According to mBEEF, tetragonal RuSrO₃ (I4/mcm) has a unit cell volume (20 atoms) of 244.5 Å³. At the rSCAN level, monoclinic Cd₂Ge₂PAs₃ (C2) shows a unit cell volume of 393.3 Å³ and a number of formula units Z of 2. At the r2SCAN+U level, rhombohedral VSc₃O₆ (R3̄) shows a unit cell volume (hexagonal axes) of 690.0 Å³ and a number of atoms in the cell of 60. At the AM05 level, cubic Au (Fm3̄m) shows a unit cell volume (4 atoms) of 67.80 Å³. At the PBE level, AgInSe2 (P3m1) shows a unit cell volume of 118.2 Å³, a number of atoms in the cell of 4 and a volume per atom of 29.55 Å³. According to PBE, Gd3RhPt2Sn3 (P-62m) has a unit cell volume of 199.2 Å³ and a number of formula units Z of 1. At the PBE level, Ga2AlB3N6 (P3m1) shows a unit cell volume of 103.6 Å³ and a number of atoms in the cell of 12. According to HSE06, rhombohedral CrAgTe₂ (R3̄m) has a unit cell volume (hexagonal axes) of 349.3 Å³ and a number of atoms in the cell of 12.